- tetragonal Sr2Pb2ErCu3O8 (space group P4/mmm): r²SCAN+U highest spin magnetic moment μ_spin in any atom-centred sphere with 4f moments left out 0.59 Bohr magnetons